Calculated properties

rhombohedral Ca4RuO6 in R-3c was studied in PBEsol, where its volume equals 12.5 Å³ per atom.